Calculated properties

| compound | space group | method | result |
|---|---|---|---|
| CaMgAu5 | I-4m2 | r²SCAN | net moment per formula unit 0.00 μB |
| orthorhombic CoLaSi2 | Cmcm, No. 63 | vdW-DF-C09 | magnetic moment per formula unit 0.38 μB |